Calculated properties

Compound, Space group, Case, Theory, ΔE relative to the Cm ordered structure (67% unlike pairs) [meV/atom]
Ag2SSe3SiZn, #8, ordered Cm structure with 50% unlike-atom pairs, r²SCAN, -20.67